First-principles data

With PBEsol, we obtain for orthorhombic HfSi2Ti (No. 38) a λep of 0.148 and a mean free path le of conduction electrons at room temperature of 17.47 nm.
Calculations on a-Hf0.9Dy0.1O1.95 deposited on 4H-SiC with r²SCAN with hybrid band edges (remark: a learned potential made the glass; this method failed a lab check: barrier for electrons; 4f levels left out) yield a conduction band offset ΔEc (positive if lower in 4H-SiC) of 0.752 eV.
Calculations on Pr3Ni2Ga2 (Pbcm) with r2SCAN yield an orbital-resolved DOS at EF for Pr 5d (eV⁻¹ per Pr atom) of 0.76, an orbital-resolved DOS at EF for Ni 3d (eV⁻¹ per Ni atom) of 0.45, an orbital-resolved DOS at EF for Ga 4s (eV⁻¹ per Ga atom) of 0.022 and an orbital-resolved DOS at EF for Ga 4p (eV⁻¹ per Ga atom) of 0.45.
Calculations on trigonal Al2C4Mo3Ta3 (No. 164) with PET-OMat-S (machine-learned potential) yield a ΔEf of -0.35 eV per atom.
Calculations on 1L ZrS2 supported on Ti3C2Cl2 with r²SCAN+rVV10 yield an unrelaxed work of separation W_sep of 0.246 J m-2, an interlayer spacing at the contact of 3.302 Å, a WF of the contact of 4.545 eV and a change in vacuum level upon adsorption of the 2D material of 0.770 eV.
Calculations on rhombohedral Ba2CuPt (No. 160) with r2SCAN yield an intraband plasma frequency Ωp of 3.3 eV, an RMS Fermi speed of 0.39 ×10⁶ m/s, a density of states at the Fermi level for both spins of 0.99 per eV per atom, an electron–phonon coupling constant λ of 0.35, an electron-phonon coupling parameter for transport of 0.35 and a phonon energy at which the cumulative transport electron-phonon coupling reaches half its total of 8.0 meV.
Calculations on orthorhombic CaGe3Sr (No. 63) with r2SCAN yield a ρ × λ (worst axis) of 46.8 ×10⁻¹⁶ Ω m².
Calculations on orthorhombic gallium ferrite (100) (terminated by O (out of 3 O), with 2 O (out of 3 O) and Fe2Ga2O3 beneath, from the bulk band edges) with HSE06 yield a surface IP of 8.03 eV.
Calculations on orthorhombic dinickel germanide (Ni2Ge) (No. 62) with r2SCAN yield a maximum phonon frequency of 296 cm^-1, a mean vibrational frequency of 182 cm^-1, an equivalent Debye temperature for the first phonon frequency moment of 349 K, a widest phononic band gap of 0 cm^-1, a vibrational zero-point energy of 33.8 meV/atom and a specific heat at constant volume at 298 K of 0.367 kJ/(kg K).
With r²SCAN+U shifted to the HSE06 gap, we obtain for monoclinic B4NiO10Y2 (No. 14) a direct absorption edge (α = 1 μm⁻¹) of 5.71 eV, a calculated absorption onset energy minus bandgap of 0.46 eV, a direct absorption edge (α = 10 μm⁻¹) of 6.19 eV, a linear absorption coefficient (direct transitions, 589 nm) of 0.00 per μm and an ideal solar cell efficiency η (thickness L = 0.5 μm, direct absorption) of 0.0 %.
Calculations on monoclinic C7H10O6 (No. 4) with r²SCAN+rVV10 yield a first-neighbor distance r(H–O) of 0.98 Å, a first-neighbor distance r(C–H) of 1.09 Å and a first-neighbor distance r(C–O) of 1.21 Å.
With r2SCAN, we obtain for a-B12Co38Fe50 (remark: a learned potential made the glass) a harmonic specific heat at 100 K of 0.235 kJ/(kg K), a harmonic specific heat at 150 K of 0.326 kJ/(kg K), a harmonic specific heat at 200 K of 0.378 kJ/(kg K), a harmonic specific heat at 250 K of 0.409 kJ/(kg K), a harmonic specific heat at room temperature of 0.428 kJ/(kg K) and a harmonic specific heat at 400 K of 0.450 kJ/(kg K).
Calculations on monoclinic F8GeHgLi2 (No. 12) with r²SCAN+SOC yield a SOC-induced valence-band spin splitting of 0.00 meV, a k-linear spin-splitting coefficient of the valence band of 0.00 eV Å, a SOC-induced conduction-band spin splitting of 0.00 meV and a conduction-band spin-splitting constant α of 0.00 eV Å.
Calculations on orthorhombic CaRh2YZn (No. 44) with r2SCAN yield a ΔEf of -0.66 eV per atom.
With r2SCAN, we obtain for tetragonal Ca2Y4Zn3 (No. 139) a calculated density of 4.17 g/cm^3, a formation energy with respect to competing phases of 32 meV/atom, an atomization energy per atom of 3.01 eV per atom and a total DOS at the Fermi energy of 0.62 per eV per atom.
Calculations on rhombohedral Co3Hf4Ir (No. 166) with r2SCAN yield an average Bader volume per Hf atom of 13.6 Å³, an average Bader volume per Co atom of 17.2 Å³ and an average Bader volume per Ir atom of 25.0 Å³.